First-principles data

tetragonal Sr3CoON2 (space group P4/mmm, tetragonal); r2SCAN meta-GGA; bulk modulus B_0: 80 GPa
tetragonal BaRh2B2 (barium rhodium boride) (space group I4/mmm, tetragonal); r2SCAN meta-GGA; pressure shift rate of the highest-frequency vibrational mode: 5.2 cm-1/GPa; Grüneisen parameter of the highest-frequency mode: 0.89; lowest mode gamma of vibrations at 50 cm-1 or higher: 0.63; K_0: 91 GPa